DFT results

r2SCAN meta-GGA gives Os₃PaB (P6₃/mmc) a magnetic moment of 0.00 μB per formula unit.

GGA-PBEsol gives C16 copper dialuminide a magnetic moment of 0.00 μB per formula unit.

HSE06+D3 gives BeCu₂SiTe₄ (Pmn2₁) a magnetic moment of 0.00 μB per formula unit.

BEEF-vdW predicts that Co₄IrRu (C2/m) (remark: another spin order may be lower) has a magnetic moment of 8.01 μB per formula unit.

r2SCAN meta-GGA gives Bi₂CrHf₆ (P6̄2m) a magnetic moment of 2.49 μB per formula unit.

r²SCAN+rVV10 predicts that Hf₃InS₆ (C2/m) has a magnetic moment of 0.00 μB per formula unit.

r2SCAN meta-GGA gives Sn₂Hg₃Cs₂ (I2₁3) a magnetic moment of 0.00 μB per formula unit.

r2SCAN meta-GGA gives L12 MnZn3 (Pm-3m) a magnetic moment of 0.00 μB per formula unit.